DFT results

compound & symmetry & case & theory & average volume per atom [Å^3/atom] \\
\hline
Mn20Li7O40 & P1 & - & r²SCAN+U & 10.0 \\
ZrTiVN3 & P3m1 & -1.5% biaxial strain in the (11-20) plane & PET-OMat-S (machine-learned potential) & 10.0 \\
Ir2BaBAs & I4mm & - & HSEsol & 18.7 \\
Ca4Nb4O11N & Pm & no spin & DFT (r2SCAN) & 12.2 \\
Sc5As4Se & Immm & - & DFT (r2SCAN) & 20.5 \\
MnFeB & C2/m & - & DFT (r2SCAN) & 9.4 \\
WIn2O6 & P42/mnm & - & DFT (r2SCAN) & 12.3 \\
Ir3Ge2 & Cmcm & - & DFT (r2SCAN) & 14.9 \\